DFT results

shandite Co3InSnS2
functional: PBEsol
conventional cell volume (hexagonal axes, Z = 3): 315.6 Å³
volume per atom: 15.03 Å³

rhombohedral V7Cr6 [R-3m]
functional: MACE-MPA-0 (machine-learned potential)
conventional cell volume (hexagonal axes, Z = 3): 500.4 Å³

trigonal Cd5HgS2Se4 [P3m1]
functional: Stillinger-Weber (force field)
conventional cell volume (12 atoms): 321.0 Å³
volume per atom: 26.75 Å³

CaPd2GeSi [I4mm]
functional: PBEsol
conventional cell volume (10 atoms): 176.6 Å³
volume per atom: 17.66 Å³